DFT results

KCoP3O9 [P-6c2] by r2SCAN+U shifted to the HSE06 gap -> refractive index extrapolated to infinite wavelength 1.58, ε_inf 2.49, optical constant n at 589 nm 1.59, birefringence Δn at long wavelengths 0.027, optical anisotropy Δn (589 nm) 0.029, Abbe number 75
MnSnF4 [P-1] by r2SCAN+U shifted to the HSE06 gap -> refractive index extrapolated to infinite wavelength 1.73, ε_inf 3.00, optical constant n at 589 nm 1.77, birefringence Δn at long wavelengths 0.058, optical anisotropy Δn (589 nm) 0.070, Abbe number 27
RbCdGeP2 [P-1] by r2SCAN+rVV10 shifted to the HSE06 gap -> refractive index extrapolated to infinite wavelength 2.85, ε_inf 8.13, optical constant n at 589 nm 3.31, birefringence Δn at long wavelengths 0.308, optical anisotropy Δn (589 nm) 0.508, absorption threshold for vertical transitions at α = 1 μm⁻¹ 2.02 eV
MnInTiTe3 [P2_1/m] by r2SCAN+rVV10 shifted to the HSE06 gap -> refractive index extrapolated to infinite wavelength 3.98, ε_inf 15.8, optical constant n at 589 nm 4.36, birefringence Δn at long wavelengths 0.291, optical anisotropy Δn (589 nm) 0.497, absorption threshold for vertical transitions at α = 1 μm⁻¹ 0.87 eV
TiTeSe4 [Imma] by r2SCAN+rVV10 shifted to the HSE06 gap -> refractive index extrapolated to infinite wavelength 4.50, ε_inf 20.2, optical constant n at 589 nm 3.56, birefringence Δn at long wavelengths 0.400, optical anisotropy Δn (589 nm) 0.969, absorption threshold for vertical transitions at α = 1 μm⁻¹ 0.83 eV
NaCdInBr6 [P312] by r2SCAN+rVV10 shifted to the HSE06 gap -> refractive index extrapolated to infinite wavelength 1.92, ε_inf 3.69, optical constant n at 589 nm 1.98, birefringence Δn at long wavelengths 0.017, optical anisotropy Δn (589 nm) 0.018, Abbe number 23
Cs2O2 [Immm] by r2SCAN+rVV10 shifted to the HSE06 gap -> refractive index extrapolated to infinite wavelength 1.75, ε_inf 3.05, optical constant n at 589 nm 1.78, birefringence Δn at long wavelengths 0.079, optical anisotropy Δn (589 nm) 0.083, Abbe number 27
LiCrP2S6 [C2/c] by r2SCAN+rVV10 shifted to the HSE06 gap -> refractive index extrapolated to infinite wavelength 2.41, ε_inf 5.83, optical constant n at 589 nm 2.56, birefringence Δn at long wavelengths 0.216, optical anisotropy Δn (589 nm) 0.272, Abbe number 12
Ba(SCN)Cl [P2_1/m] by r2SCAN shifted to the HSE06 gap -> refractive index extrapolated to infinite wavelength 1.85, ε_inf 3.43, optical constant n at 589 nm 1.90, birefringence Δn at long wavelengths 0.399, optical anisotropy Δn (589 nm) 0.445, Abbe number 29
Tl2GdP2S7 [C2/m] by r2SCAN+rVV10 shifted to the HSE06 gap -> refractive index extrapolated to infinite wavelength 2.42, ε_inf 5.84, optical constant n at 589 nm 2.54, birefringence Δn at long wavelengths 0.115, optical anisotropy Δn (589 nm) 0.129, Abbe number 15
CdZrBr6 [P-31c] by r2SCAN+rVV10 shifted to the HSE06 gap -> refractive index extrapolated to infinite wavelength 2.07, ε_inf 4.27, optical constant n at 589 nm 2.16, birefringence Δn at long wavelengths 0.032, optical anisotropy Δn (589 nm) 0.042, Abbe number 14
CsRbPtH2 [R3m] by r2SCAN+rVV10 shifted to the HSE06 gap -> refractive index extrapolated to infinite wavelength 1.90, ε_inf 3.61, optical constant n at 589 nm 2.01, birefringence Δn at long wavelengths 0.098, optical anisotropy Δn (589 nm) 0.154, Abbe number 10
Fr2ZnS2 [Ibam] by r2SCAN+rVV10 shifted to the HSE06 gap -> refractive index extrapolated to infinite wavelength 2.06, ε_inf 4.26, optical constant n at 589 nm 2.15, birefringence Δn at long wavelengths 0.074, optical anisotropy Δn (589 nm) 0.082, Abbe number 17
NaBa3Sm3Si6O20 [Ama2] by r2SCAN shifted to the HSE06 gap -> refractive index extrapolated to infinite wavelength 1.68, ε_inf 2.82, optical constant n at 589 nm 1.70, birefringence Δn at long wavelengths 0.011, optical anisotropy Δn (589 nm) 0.012, Abbe number 62
PbZrF6 [Fm-3m] by r2SCAN shifted to the HSE06 gap + spin-orbit coupling -> refractive index extrapolated to infinite wavelength 1.48, ε_inf 2.18, optical constant n at 589 nm 1.49, Abbe number 44, absorption threshold for vertical transitions at α = 1 μm⁻¹ 6.29 eV, computed absorption threshold measured from the band-gap energy 0.00 eV
CaMn4O8 [P-1] by r2SCAN+U shifted to the HSE06 gap -> refractive index extrapolated to infinite wavelength 2.13, ε_inf 4.52, optical constant n at 589 nm 2.23, birefringence Δn at long wavelengths 0.383, optical anisotropy Δn (589 nm) 0.467, absorption threshold for vertical transitions at α = 1 μm⁻¹ 2.78 eV